Calculated properties

At the r2SCAN + SOC level, orthorhombic SnBa$_{2}$ (Pnma, orthorhombic) (remark: The undoped crystal's own electrons and holes change the coefficient by 10 μV/K or more up to 10¹⁹ per cm³ at 600 K and up to 10²⁰ at 900 K, and the second set's often at heavier doping and lower temperature too. Those values, of which some even have their sign reversed, hang on the gap, and on giving electrons and holes the same relaxation time. r2SCAN usually makes a gap too narrow. HSE06 gives these bands a gap of 0.38 eV) shows a undoped conductivity over relaxation time (c, 300 K) of 0.0043 ×10¹⁸ per Ω m s, a undoped conductivity over relaxation time (c, 600 K) of 0.14 ×10¹⁸ per Ω m s and a undoped conductivity over relaxation time (c, 900 K) of 0.64 ×10¹⁸ per Ω m s.

According to r2SCAN + SOC, 2H-PbI$_{2}$ has a undoped conductivity over relaxation time (a, 900 K) of 0.00017 ×10¹⁸ per Ω m s and a undoped conductivity over relaxation time (c, 900 K) of 4.2e-05 ×10¹⁸ per Ω m s.

According to HSE06 + SOC, CsSb2S4 (P-1) has a undoped conductivity over relaxation time (best conducting, 900 K) of 9.7e-05 ×10¹⁸ per Ω m s, a undoped conductivity over relaxation time (second, 900 K) of 3.7e-05 ×10¹⁸ per Ω m s and a undoped conductivity over relaxation time (third, 900 K) of 1.9e-05 ×10¹⁸ per Ω m s.

At the r2SCAN + SOC level, RbCu2VS4 (Ama2) (remark: The undoped crystal's own electrons and holes change the coefficient by 10 μV/K or more up to 10¹⁸ per cm³ at 900 K, and the second set's often at heavier doping and lower temperature too. Those values hang on the gap, and on giving electrons and holes the same relaxation time. r2SCAN usually makes a gap too narrow) shows a undoped conductivity over relaxation time (600 K) of 5.9e-05 ×10¹⁸ per Ω m s and a undoped conductivity over relaxation time (900 K) of 0.0061 ×10¹⁸ per Ω m s.

According to HSE06 + SOC, orthorhombic InCl (Cmcm, orthorhombic) has a undoped conductivity over relaxation time (a, 900 K) of 0.0015 ×10¹⁸ per Ω m s, a undoped conductivity over relaxation time (b, 900 K) of 0.00071 ×10¹⁸ per Ω m s and a undoped conductivity over relaxation time (c, 900 K) of 0.0022 ×10¹⁸ per Ω m s.

At the HSE06 + SOC level, rhombohedral Sb$_{2}$Te$_{2}$Se (R3m, rhombohedral) shows a undoped conductivity over relaxation time (a, 600 K) of 0.25 ×10¹⁸ per Ω m s, a undoped conductivity over relaxation time (a, 900 K) of 1.4 ×10¹⁸ per Ω m s, a undoped conductivity over relaxation time (c, 600 K) of 0.073 ×10¹⁸ per Ω m s and a undoped conductivity over relaxation time (c, 900 K) of 0.49 ×10¹⁸ per Ω m s.

At the r2SCAN + SOC level, orthorhombic Ga$_{3}$In$_{2}$As$_{3}$S$_{3}$ (Pmm2, orthorhombic) shows a undoped conductivity over relaxation time (a, 900 K) of 0.0034 ×10¹⁸ per Ω m s, a undoped conductivity over relaxation time (b, 900 K) of 0.0021 ×10¹⁸ per Ω m s and a undoped conductivity over relaxation time (c, 900 K) of 0.0022 ×10¹⁸ per Ω m s.

According to r2SCAN + SOC, InIrSe3 (R-3) (remark: The undoped crystal's own electrons and holes change the coefficient by 10 μV/K or more up to 10¹⁸ per cm³ at 300 K, up to 10²⁰ at 600 K and up to 10²⁰ at 900 K, and the second set's often at heavier doping and lower temperature too. Those values, of which some even have their sign reversed, hang on the gap, and on giving electrons and holes the same relaxation time. r2SCAN usually makes a gap too narrow. HSE06 gives these bands a gap of 0.73 eV) has a undoped conductivity over relaxation time (300 K) of 0.012 ×10¹⁸ per Ω m s, a undoped conductivity over relaxation time (600 K) of 0.48 ×10¹⁸ per Ω m s and a undoped conductivity over relaxation time (900 K) of 1.6 ×10¹⁸ per Ω m s.

At the r2SCAN + SOC level, monoclinic NiN$_{2}$Se$_{2}$ (C2/m, monoclinic) (remark: The undoped crystal's own electrons and holes change the coefficient by 10 μV/K or more up to 10²⁰ per cm³ at 300 K, up to 10²⁰ at 600 K and up to 10²⁰ at 900 K, and the second set's often at heavier doping and lower temperature too. Those values, of which some even have their sign reversed, hang on the gap, and on giving electrons and holes the same relaxation time. r2SCAN usually makes a gap too narrow. HSE06 gives these bands a gap of 0.30 eV) shows a undoped conductivity over relaxation time (300 K) of 3.0 ×10¹⁸ per Ω m s, a undoped conductivity over relaxation time (600 K) of 8.6 ×10¹⁸ per Ω m s and a undoped conductivity over relaxation time (900 K) of 14 ×10¹⁸ per Ω m s.

At the HSE06 + SOC level, hexagonal BeLiSb (P6$_{3}$mc, hexagonal) shows a undoped conductivity over relaxation time (a, 600 K) of 0.00015 ×10¹⁸ per Ω m s, a undoped conductivity over relaxation time (a, 900 K) of 0.011 ×10¹⁸ per Ω m s, a undoped conductivity over relaxation time (c, 600 K) of 0.00013 ×10¹⁸ per Ω m s and a undoped conductivity over relaxation time (c, 900 K) of 0.0088 ×10¹⁸ per Ω m s.

According to r2SCAN + SOC, tetragonal AlIr$_{5}$Mg$_{2}$B$_{2}$ (P4/mbm, tetragonal) (remark: The undoped crystal's own electrons and holes change the coefficient by 10 μV/K or more up to 10²¹ per cm³ at 300 K, up to 10²¹ at 600 K and up to 10²¹ at 900 K, and the second set's often at heavier doping and lower temperature too. Those values hang on the overlap, and on giving electrons and holes the same relaxation time. r2SCAN can close a real gap) has a undoped conductivity over relaxation time (a, 300 K) of 190 ×10¹⁸ per Ω m s, a undoped conductivity over relaxation time (a, 600 K) of 190 ×10¹⁸ per Ω m s, a undoped conductivity over relaxation time (a, 900 K) of 190 ×10¹⁸ per Ω m s, a undoped conductivity over relaxation time (c, 300 K) of 610 ×10¹⁸ per Ω m s, a undoped conductivity over relaxation time (c, 600 K) of 610 ×10¹⁸ per Ω m s and a undoped conductivity over relaxation time (c, 900 K) of 600 ×10¹⁸ per Ω m s.

At the r2SCAN + SOC level, Ag6SbAsS6 (R3) shows a undoped conductivity over relaxation time (600 K) of 3.1e-05 ×10¹⁸ per Ω m s and a undoped conductivity over relaxation time (900 K) of 0.0032 ×10¹⁸ per Ω m s.

At the r2SCAN + SOC level, Ge2AsS2 (C2/m) (remark: The undoped crystal's own electrons and holes change the coefficient by 10 μV/K or more up to 10²¹ per cm³ at 300 K, up to 10²¹ at 600 K and up to 10²¹ at 900 K, and the second set's often at heavier doping and lower temperature too. Those values hang on the overlap, and on giving electrons and holes the same relaxation time. r2SCAN can close a real gap. HSE06 gives these bands no gap) shows a undoped conductivity over relaxation time (best conducting, 300 K) of 230 ×10¹⁸ per Ω m s, a undoped conductivity over relaxation time (best conducting, 600 K) of 230 ×10¹⁸ per Ω m s, a undoped conductivity over relaxation time (best conducting, 900 K) of 220 ×10¹⁸ per Ω m s, a undoped conductivity over relaxation time (second, 300 K) of 130 ×10¹⁸ per Ω m s, a undoped conductivity over relaxation time (second, 600 K) of 130 ×10¹⁸ per Ω m s and a undoped conductivity over relaxation time (second, 900 K) of 130 ×10¹⁸ per Ω m s.

At the r2SCAN + SOC level, orthorhombic ZnBa$_{2}$As$_{2}$ (Ibam, orthorhombic) (remark: The undoped crystal's own electrons and holes change the coefficient by 10 μV/K or more up to 10¹⁹ per cm³ at 900 K, and the second set's often at heavier doping and lower temperature too. Those values hang on the gap, and on giving electrons and holes the same relaxation time. r2SCAN usually makes a gap too narrow. HSE06 gives these bands a gap of 1.11 eV) shows a undoped conductivity over relaxation time (a, 600 K) of 0.0011 ×10¹⁸ per Ω m s, a undoped conductivity over relaxation time (a, 900 K) of 0.039 ×10¹⁸ per Ω m s, a undoped conductivity over relaxation time (b, 600 K) of 0.0015 ×10¹⁸ per Ω m s, a undoped conductivity over relaxation time (b, 900 K) of 0.050 ×10¹⁸ per Ω m s, a undoped conductivity over relaxation time (c, 600 K) of 0.0035 ×10¹⁸ per Ω m s and a undoped conductivity over relaxation time (c, 900 K) of 0.10 ×10¹⁸ per Ω m s.

At the HSE06 + SOC level, hexagonal ScBa$_{3}$Te$_{5}$ (P6$_{3}$/mcm, hexagonal) shows a undoped conductivity over relaxation time (a, 300 K) of 0.21 ×10¹⁸ per Ω m s, a undoped conductivity over relaxation time (a, 600 K) of 0.29 ×10¹⁸ per Ω m s, a undoped conductivity over relaxation time (a, 900 K) of 0.33 ×10¹⁸ per Ω m s, a undoped conductivity over relaxation time (c, 300 K) of 460 ×10¹⁸ per Ω m s, a undoped conductivity over relaxation time (c, 600 K) of 460 ×10¹⁸ per Ω m s and a undoped conductivity over relaxation time (c, 900 K) of 450 ×10¹⁸ per Ω m s.

At the r2SCAN + SOC level, orthorhombic K$_{2}$S$_{5}$ (P2$_{1}$2$_{1}$2$_{1}$, orthorhombic) shows a undoped conductivity over relaxation time (900 K) of 4.7e-05 ×10¹⁸ per Ω m s.

According to r2SCAN + SOC, ZrBr (R-3m) (remark: The undoped crystal's own electrons and holes change the coefficient by 10 μV/K or more up to 10²⁰ per cm³ at 300 K, up to 10²⁰ at 600 K and up to 10²⁰ at 900 K, and the second set's often at heavier doping and lower temperature too. Those values, of which some even have their sign reversed, hang on the gap, and on giving electrons and holes the same relaxation time. r2SCAN usually makes a gap too narrow. HSE06 gives these bands a gap of 0.13 eV) has a undoped conductivity over relaxation time (a, 300 K) of 6.4 ×10¹⁸ per Ω m s, a undoped conductivity over relaxation time (a, 600 K) of 15 ×10¹⁸ per Ω m s, a undoped conductivity over relaxation time (a, 900 K) of 22 ×10¹⁸ per Ω m s, a undoped conductivity over relaxation time (c, 300 K) of 0.12 ×10¹⁸ per Ω m s, a undoped conductivity over relaxation time (c, 600 K) of 0.21 ×10¹⁸ per Ω m s and a undoped conductivity over relaxation time (c, 900 K) of 0.30 ×10¹⁸ per Ω m s.

At the r2SCAN + SOC level, hexagonal TiS$_{2}$ (P6$_{3}$mc, hexagonal) (remark: The undoped crystal's own electrons and holes change the coefficient by 10 μV/K or more up to 10¹⁸ per cm³ at 300 K, up to 10²⁰ at 600 K and up to 10²⁰ at 900 K, and the second set's often at heavier doping and lower temperature too. Those values hang on the gap, and on giving electrons and holes the same relaxation time. r2SCAN usually makes a gap too narrow. HSE06 gives these bands a gap of 0.68 eV) shows a undoped conductivity over relaxation time (300 K) of 0.13 ×10¹⁸ per Ω m s, a undoped conductivity over relaxation time (600 K) of 2.4 ×10¹⁸ per Ω m s and a undoped conductivity over relaxation time (900 K) of 8.0 ×10¹⁸ per Ω m s.

According to r2SCAN + SOC, TlSe-type GaInTe$_{2}$ (remark: The undoped crystal's own electrons and holes change the coefficient by 10 μV/K or more up to 10²⁰ per cm³ at 300 K, up to 10²⁰ at 600 K and up to 10²⁰ at 900 K, and the second set's often at heavier doping and lower temperature too. Those values, of which some even have their sign reversed, hang on the overlap, and on giving electrons and holes the same relaxation time. r2SCAN can close a real gap. HSE06 gives these bands a gap of 0.05 eV) has a undoped conductivity over relaxation time (a, 300 K) of 5.5 ×10¹⁸ per Ω m s, a undoped conductivity over relaxation time (a, 600 K) of 11 ×10¹⁸ per Ω m s, a undoped conductivity over relaxation time (a, 900 K) of 16 ×10¹⁸ per Ω m s, a undoped conductivity over relaxation time (c, 300 K) of 2.5 ×10¹⁸ per Ω m s, a undoped conductivity over relaxation time (c, 600 K) of 5.0 ×10¹⁸ per Ω m s and a undoped conductivity over relaxation time (c, 900 K) of 8.5 ×10¹⁸ per Ω m s.

At the r2SCAN + SOC level, Se2S (P21) shows a undoped conductivity over relaxation time (900 K) of 0.00077 ×10¹⁸ per Ω m s.

At the HSE06 + SOC level, Ba3Si2As4 (C2/c) shows a undoped conductivity over relaxation time (900 K) of 0.0034 ×10¹⁸ per Ω m s.

At the HSE06 + SOC level, orthorhombic BaLi$_{2}$Si (Pmmn, orthorhombic) shows a undoped conductivity over relaxation time (300 K) of 6.6 ×10¹⁸ per Ω m s, a undoped conductivity over relaxation time (600 K) of 9.7 ×10¹⁸ per Ω m s and a undoped conductivity over relaxation time (900 K) of 13 ×10¹⁸ per Ω m s.

According to HSE06 + SOC, 3R-WSe$_{2}$ has a undoped conductivity over relaxation time (900 K) of 0.0023 ×10¹⁸ per Ω m s.

At the r2SCAN + SOC level, monoclinic ZnAs$_{2}$ (remark: The undoped crystal's own electrons and holes change the coefficient by 10 μV/K or more up to 10¹⁸ per cm³ at 600 K and up to 10¹⁹ at 900 K, and the second set's often at heavier doping and lower temperature too. Those values hang on the gap, and on giving electrons and holes the same relaxation time. r2SCAN usually makes a gap too narrow. HSE06 gives these bands a gap of 0.91 eV) shows a undoped conductivity over relaxation time (third, 300 K) of 3.3e-05 ×10¹⁸ per Ω m s, a undoped conductivity over relaxation time (third, 600 K) of 0.011 ×10¹⁸ per Ω m s and a undoped conductivity over relaxation time (third, 900 K) of 0.088 ×10¹⁸ per Ω m s.